the TaNi3/ZnO(0001) interface was studied in r2SCAN with HSE06 band edges (remark: this method failed its lab check), where its n-type barrier height equals -0.71 eV and its p-type barrier height equals 3.21 eV.

defect chalcopyrite zinc aluminum telluride was studied in r2SCAN meta-GGA, where its Kurtz–Perry effective second-harmonic generation coefficient dKP equals 34.2 pm/V, its largest second-harmonic generation d coefficient for all-parallel polarisations equals 46.7 pm/V and its Miller's rule coefficient Δ equals 0.131 pm/V.

Within r2SCAN meta-GGA, Ir3Te4Se2 [#12] is found to have a DOS at EF of 0.39 per eV per atom.

antiperovskite Co3AlC was studied in r2SCAN meta-GGA, where its wavenumber of the lowest-lying optical phonon at the Brillouin zone centre (negative if imaginary) equals 188.2 1/cm.

AlB2-type YSi2(10-11) deposited on Na2PtO2(001) was studied in r2SCAN+rVV10, where its shortest distance across the interface equals 1.76 angstrom and its interface dipole equals 2.29 eV.

VCoIrSi3 [#160] (2/2 superlattice) was studied in SevenNet-0 (machine-learned potential), where its cell volume per atom equals 14.6 Å3/atom.

Ruddlesden–Popper Na2Gd2Ti3O10 was studied in r2SCAN shifted to the HSE06 gap, where its refractive index at 589 nm (E ⊥ c) equals 2.16 and its index of refraction along c at a wavelength of 589 nm equals 2.19.

the Mg2SiO4(100)/SrGa4O7(100) heterojunction was studied in r2SCAN+rVV10 with HSE06 band edges, where its valence band lineup (film measured from the substrate) equals 0.62 eV and its conduction band lineup (film measured from the substrate) equals 3.03 eV.